[LDA] MoSTe (P6₃mc): heat of formation = -0.6 eV/atom